GaRe3 (Fm-3m, No. 225) | r²SCAN | electronic DOS in a window of about ±0.2 eV centered on the Fermi energy: 0.837 states/eV per atom